## Ca4Pd3Si (space group Pmm2)
r²SCAN results
number of electrons in occupied 4d states per Pd atom: 9.6
DOS-weighted average of E − E$_{F}$ over occupied Pd 4d states: -2.91 eV
number of electrons in occupied 3p states per Si atom: 3.6
DOS-weighted average of E − E$_{F}$ over occupied Si 3p states: -2.22 eV

## Hf$_{3}$PtSe$_{8}$ (space group P1, triclinic), under biaxial strain of -1% in the (001) plane
r²SCAN+D3(BJ) results
strain energy per atom: 1.425 meV/atom
⟨σ$_{∥}$⟩ (tension positive): -0.876 GPa

## TaRhTe4 (space group Pmn21)
r²SCAN+rVV10 results
formation enthalpy: -0.5 eV atom⁻¹

## Tl2PbBi (space group P4mm)
r²SCAN results
shear modulus μ: 11 GPa
Young modulus: 29 GPa